{"formula": "orthorhombic PdSeSi", "sg": "Pca2₁", "xc": "r²SCAN", "formation energy per atom [eV per atom]": -0.5}
{"formula": "orthorhombic CsLi₂Na₂Rb₃Te₄", "sg": "Fmm2", "xc": "SCAN", "remark": "doubtful: it includes the strain energy of another functional's geometry", "formation energy per atom [eV per atom]": -1.2}
{"formula": "cubic AlMg₃", "sg": "Pm3̄m", "xc": "r²SCAN", "formation energy per atom [eV per atom]": 0.0}
{"formula": "zinc-blende HgSe", "sg": "F-43m", "xc": "GGA-PBEsol", "formation energy per atom [eV per atom]": -0.2, "measured": "formation enthalpy -59.413 kJ/mol (sphalerite, 298 K)"}
{"formula": "orthorhombic NbO₈Ti₂V", "sg": "Pmmm", "xc": "LDA", "formation energy per atom [eV per atom]": -3.2}
{"formula": "rhombohedral Pd₂SrZn", "sg": "R3̄m", "xc": "r²SCAN", "formation energy per atom [eV per atom]": -0.6}
{"formula": "orthorhombic AuCu₂Ti", "sg": "Pmmn", "xc": "r²SCAN", "formation energy per atom [eV per atom]": -0.2}
{"formula": "monoclinic CeCs₂Li₂O₄", "sg": "C2/m", "xc": "r²SCAN", "formation energy per atom [eV per atom]": -2.4}